{"formula": "HfPdNiAl", "sg": "P-6m2", "xc": "TM", "unit-cell volume [Å³]": 122.7, "number of atoms in the cell": 8, "volume per atom [Å³]": 15.34}
{"formula": "As2Sb2S3Te3", "sg": "Cm, monoclinic", "xc": "PET-OMat-S+D3(BJ) (machine-learned potential)", "cell volume V [Å³]": 511.0, "number of atoms in the cell": 20}
{"formula": "SnC", "sg": "P42/mnm", "xc": "r²SCAN+D3(BJ)", "unit-cell volume [Å³]": 133.5, "number of atoms in the cell": 8, "volume per atom [Å³]": 16.68}
{"formula": "Sn2GeTe4", "sg": "C2/m, monoclinic", "xc": "GGA-PBEsol", "unit cell volume [Å³]": 422.0, "number of formula units Z": 2}
{"formula": "GdMg6Ca", "sg": "P-6m2, hexagonal", "xc": "HSE", "unit cell volume [Å³]": 210.7, "number of atoms in the cell": 8}
{"formula": "In3Ag7", "sg": "C2/m, monoclinic", "xc": "HSE", "cell volume V (Z = 2) [Å³]": 379.9}
{"formula": "CoNiGe2", "sg": "Pmn21", "xc": "MACE-MPA-0 (machine-learned potential)", "conventional cell volume [Å³]": 107.0, "number of atoms in the cell": 8}
{"formula": "Ga3AlAs4", "sg": "P3m1", "xc": "GFN1-xTB (tight binding)", "cell volume (8 atoms) [Å³]": 187.3}
{"formula": "YCe2O3", "sg": "P-3m1, trigonal", "xc": "GGA-PBE", "cell volume V (Z = 1) [Å³]": 90.05}
{"formula": "NbSe2", "sg": "P4_2/mnm, tetragonal", "xc": "HISS", "unit cell volume [Å³]": 137.7, "number of atoms in the cell": 6}
{"formula": "TlCsI2Br", "sg": "P4/mmm, tetragonal", "xc": "DFT-LDA", "unit cell volume (5 atoms) [Å³]": 207.7}
{"formula": "cubic perovskite CaCsBr3", "xc": "GGA-PBEsol", "unit-cell volume [Å³]": 180.2, "number of formula units Z": 1, "volume per atom [Å³]": 36.04}
{"formula": "AgAuSe2O8", "sg": "P1, triclinic", "xc": "r²SCAN+rVV10", "unit cell volume (12 atoms) [Å³]": 170.2}
{"formula": "Pd6MnZr", "sg": "P4/mmm, tetragonal", "xc": "r²SCAN", "cell volume V [Å³]": 123.8, "number of atoms in the cell": 8}
{"formula": "RhRu5Ta2", "sg": "Amm2, orthorhombic", "xc": "MACE-MPA-0 (machine-learned potential)", "volume of the conventional unit cell (Z = 2) [Å³]": 238.1, "volume per atom [Å³]": 14.88}
{"formula": "TiLu2O5", "sg": "Cmcm, orthorhombic", "xc": "GGA-PBEsol", "unit cell volume (Z = 4) [Å³]": 438.9}
{"formula": "SnCaF6", "sg": "Fm-3m, cubic", "xc": "HSE", "volume of the conventional unit cell [Å³]": 602.9, "number of atoms in the cell": 32, "volume per atom [Å³]": 18.84}
{"formula": "GaAlIn2Sb3As", "sg": "Cm, monoclinic", "xc": "GGA-PBEsol", "volume of the conventional unit cell [Å³]": 479.7, "number of formula units Z": 2}
{"formula": "(NH4)2C8O4F4", "sg": "C2/m", "xc": "r²SCAN+rVV10", "unit cell volume [Å³]": 457.1, "number of atoms in the cell": 52}
{"formula": "YNaSeTe", "sg": "R3m, rhombohedral", "xc": "vdW-DF-C09", "conventional cell volume (hexagonal axes, Z = 3) [Å³]": 331.9, "volume per atom [Å³]": 27.66}
{"formula": "CuLa2Si", "sg": "Amm2, orthorhombic", "xc": "r²SCAN", "volume of the unit cell [Å³]": 206.1, "number of atoms in the cell": 8, "volume per atom [Å³]": 25.76}
{"formula": "Sr3Si2As4", "sg": "C2/c, monoclinic", "xc": "r²SCAN", "unit cell volume (36 atoms) [Å³]": 976.3}
{"formula": "Ca3SiO", "sg": "P6_3/mmc, hexagonal", "xc": "r²SCAN+rVV10", "unit cell volume [Å³]": 257.6, "number of atoms in the cell": 10, "volume per atom [Å³]": 25.76}
{"formula": "2H-SiGe", "xc": "r²SCAN", "volume of the unit cell [Å³]": 85.19, "number of formula units Z": 2, "volume per atom [Å³]": 21.30}